HSE06 with spin-orbit coupling where it matters, averaged at 300 K, over all directions gives Cd3Te2S (Cmc21, no. 36) a HSE06 mean hole effective mass mh* of 0.92 mₑ.